Computed values

Within r2SCAN, cubic LiRuIn2 [Fm-3m, #225] is found to have an rms atomic displacement of lithium per Cartesian direction at 298 K of 0.125 Å, an rms atomic displacement of ruthenium per Cartesian direction at 298 K of 0.091 Å and an rms atomic displacement of indium per Cartesian direction at 298 K of 0.087 Å.
monoclinic Na2Ca3Si3O10 [C2/c, #15] was studied in r2SCAN, where its rms atomic displacement of sodium per Cartesian direction at 298 K equals 0.112 Å, its rms atomic displacement of calcium per Cartesian direction at 298 K equals 0.086 Å, its rms atomic displacement of silicon per Cartesian direction at 298 K equals 0.071 Å and its rms atomic displacement of oxygen per Cartesian direction at 298 K equals 0.091 Å.
Within r²SCAN+rVV10, tetragonal strontium phosphide [I-42d, #122] is found to have an rms atomic displacement of strontium per Cartesian direction at 298 K of 0.109 Å and an rms atomic displacement of phosphorus per Cartesian direction at 298 K of 0.107 Å.
Within r2SCAN, orthorhombic NbMnP [Pnma, #62] is found to have an rms atomic displacement of niobium per Cartesian direction at 298 K of 0.060 Å, an rms atomic displacement of manganese per Cartesian direction at 298 K of 0.061 Å and an rms atomic displacement of phosphorus per Cartesian direction at 298 K of 0.061 Å.